Calculated properties

orthorhombic PtSi by DFT-PBEsol -> volume of the unit cell 119.1 Å³, number of formula units Z 4
In2Cu3Pd4 in C2/m by DFT-HSE06 -> volume of the unit cell 272.6 Å³, number of formula units Z 2
Ag4SrSb2 in R-3m by DFT-r2SCAN -> volume of the unit cell (hexagonal axes) 494.6 Å³, number of formula units Z 3
ordered Sn0.25Si0.75O2 in P3 by DFT-PBEsol -> volume of the unit cell (12 atoms) 210.8 Å³
Mg4ZnS2Te3 in Imm2 by DFT-PBEsol -> volume of the unit cell 551.3 Å³, number of atoms in the cell 20
PtBr2 in Pa-3 by DFT-r2SCAN -> volume of the unit cell 271.7 Å³, number of formula units Z 4
WOF4 in I4 by vdW-DF2 -> volume of the unit cell (12 atoms) 172.3 Å³
TaVOs in I4mm by DFT-r2SCAN -> volume of the unit cell (6 atoms) 89.94 Å³, volume per atom 14.99 Å³
InAl2B3Sb5As in P1 by PET-OMat-S (machine-learned potential) -> volume of the unit cell 287.1 Å³, number of formula units Z 1
ReCsBr4 in P4/mmm by DFT-r2SCAN -> volume of the unit cell 540.8 Å³, number of atoms in the cell 12
TiTaW3 in Fmm2 by DFT-PBEsol -> volume of the unit cell (Z = 4) 320.3 Å³
Ba2Sr2MnFeTaWO12 in R3 by DFT-r2SCAN -> volume of the unit cell (hexagonal axes, Z = 3) 790.2 Å³, volume per atom 13.17 Å³
TiHfPb2O6 in Fm-3m by DFT-r2SCAN -> volume of the unit cell 522.1 Å³, number of formula units Z 4, volume per atom 13.05 Å³
AlNi12As3 in P4/mmm by DFT-r2SCAN -> volume of the unit cell (16 atoms) 177.9 Å³
BiFe in Cmcm by rev-vdW-DF2 (remark: not the ground state) -> volume of the unit cell (Z = 4) 159.2 Å³
Zn2BaP2 in P-3m1 by rev-vdW-DF2 -> volume of the unit cell 112.7 Å³, number of formula units Z 1
Co2OS in Pmmn by DFT-PBEsol -> volume of the unit cell 80.92 Å³, number of atoms in the cell 8
BiAuSr in P63mc by DFT-PBE -> volume of the unit cell (Z = 2) 182.8 Å³, volume per atom 30.47 Å³
BaMnSi in P4/nmm by DFT-r2SCAN -> volume of the unit cell (Z = 2) 157.3 Å³, volume per atom 26.21 Å³
AlBNSb in R3m by PET-OMat-S (machine-learned potential) -> volume of the unit cell (hexagonal axes, Z = 3) 178.7 Å³
LiNiCuAs in P4/nmm by DFT-PBE -> volume of the unit cell (Z = 2) 99.60 Å³, volume per atom 12.45 Å³
SnMnIn in P4/nmm by DFT-HSE06 -> volume of the unit cell (6 atoms) 140.9 Å³, volume per atom 23.48 Å³
InCu8 in I4/mmm by DFT-r2SCAN -> volume of the unit cell 225.2 Å³, number of atoms in the cell 18
Ga2Ag2S3Te in C2 by AM05 -> volume of the unit cell 369.4 Å³, number of formula units Z 2